Simulation summary

GaGeSe [R-3m] | HSE06 | theoretical least direct gap 1.03 eV | theoretical band gap with spin-orbit coupling 0.98 eV
rubidium indium tin fluoride (RbInSnF6) [P312] | r²SCAN | theoretical least direct gap 4.28 eV | theoretical band gap with spin-orbit coupling 3.91 eV
potassium calcium tin sulfide (K2CaSnS4) [I-42m] | HSE06 | theoretical least direct gap 3.63 eV | theoretical band gap with spin-orbit coupling 3.59 eV | theoretical least direct gap with spin-orbit coupling 3.59 eV
Ga2GeSe [I-42d] | HSEsol | theoretical least direct gap 1.23 eV | theoretical band gap with spin-orbit coupling 1.12 eV | density 5.20 g/cm³ | energy above competing phases 1 meV/atom